Simulation summary

compound & symmetry & system & method & remark & result \\
\hline
Sc5Hf5Si6 & Amm2 & - & r2SCAN & - & Sc 3d orbital occupancy per atom 1.8; DOS-weighted average of E − E_F over occupied Sc 3d states -1.45 eV; Hf 5d orbital occupancy per atom 3.2; DOS-weighted average of E − E_F over occupied Hf 5d states -2.15 eV; Si 3p orbital occupancy per atom 3.2; DOS-weighted average of E − E_F over occupied Si 3p states -2.70 eV \\
R3m BaTiO3(11-20) on P42/mnm Bi2MgO6(110) & - & - & r2SCAN+rVV10 & - & work of separation W_sep 1.52 J/m²; shortest interatomic distance across the interface 2.10 Å; interface dipole barrier -1.47 eV \\
Ni5GeSb & P4/mmm & - & r2SCAN & - & volume-normalized absorption cross section of a small nanosphere in water (400–700 nm) 20 μm²/μm³; volume-normalized absorption cross section of a small nanosphere in water (700–1350 nm) 4.6 μm²/μm³ \\
BiSc₃Te₂ & Immm & - & r2SCAN & - & modulus of rigidity (G) 35 GPa; tensile modulus 89 GPa \\
iodine monobromide & Cmcm & on the lattice of ICl & PET-OMat-S+D3(BJ) (machine-learned potential) & doubtful: it relaxed to a cell whose proportions differ from the given one's by over 8% & wavenumber of the lowest-lying optical phonon at the Brillouin zone centre (negative if imaginary) 44.48 cm⁻¹ \\
cotunnite-type calcium hydride & - & vacancy on the Ca sublattice (VCa) & r2SCAN with HSE06 band edges & - & (2+/0) level relative to the valence band maximum 1.64 eV; (2+/0) level's depth below the conduction band minimum 2.42 eV; (0/2−) level relative to the valence band maximum 2.31 eV; (0/2−) level's depth below the conduction band minimum 1.74 eV \\
Cd3HgZnS5 & R3m & (11-20) surface, 4.1 Å film & r2SCAN & - & γ_surf 0.33 J/m² \\
Zr₃S₂SeTe₃ & R3 & - & rev-vdW-DF2 & - & average DOS within approximately ±0.2 eV of the Fermi level 0.259 states/eV per atom \\
Ca₄RhAu₂ & R-3m & - & r2SCAN & metallic, and in good metals electrons carry most of the heat & bulk modulus divided by modulus of rigidity 2.17; longitudinal speed of sound 3.52 km/s; transverse elastic wave velocity v_t 1.88 km/s; v_m 2.10 km/s; Debye temperature (Θ_D) 213 K; theoretical minimum κ_L 0.47 W m⁻¹ K⁻¹ \\
Hg₅At₂ & C2/m & - & r2SCAN+rVV10 & - & effective mass m_n* for electrons 19° away from the a axis 0.099 m0; electron effective mass along the b axis 0.15 m0; m_e* (19° from c*) 0.25 m0 \\
ordered Sr₀.₂₅Ca₀.₇₅O & Pm-3m & - & derived from diffusion Monte Carlo on cohesion (with LDA's fixed nodes) and from the RPA on formation and cohesion (on r2SCAN's orbitals) & - & amount by which the random phase approximation underestimates the cohesive energy 0.24 eV/atom \\
Sr₂PtGa₃ & Fmmm & - & r2SCAN & - & density of states at the Fermi level with spin-orbit coupling 0.55 per eV per atom \\
MgZrAu₂Ga₂ & P-6m2 & - & r2SCAN & - & bulk modulus K 106 GPa \\
LaMn₂Ge₂ & I4/mmm & - & r2SCAN & - & average linear thermal expansivity at room temperature 12.9 ppm/°C; full-QHA average linear expansion coefficient α at room temperature 13.7 ppm/°C; mean Gruneisen coefficient γ(300 K) 1.48; (∂P/∂T)_V at room temperature 3.0 MPa/K; ΔV_ZP/V_static 0.46 % of volume; V(300 K) 19.99 Å3/atom \\
MoAgPt & I4mm & - & r2SCAN & - & volume per atom 15.9 Å3/atom \\
CsMnScSe₃ & Cmcm & - & r2SCAN+rVV10 shifted to the HSE06 gap & - & refractive index extrapolated to infinite wavelength 2.40; ε_inf 5.78; n at 589 nm 2.64; birefringence Δn at long wavelengths 0.237; Δn at 589 nm 0.399; optical absorption edge at 1 μm⁻¹ (direct transitions only) 2.74 eV \\